formula; functional; lattice parameter a [Å]; ρ [g/cm3]; average nearest-neighbor distance ⟨dNN⟩ [Å]; d_min(Au–first shell) [Å]; maximum distance from Au to its first-shell neighbors [Å]; observed
fcc gold; PBEsol; 4.080; 19.27; 2.885; 2.885; 2.885; a = 4.07 Å (fcc, 298 K), density = 19.3 g/cm³ (pure)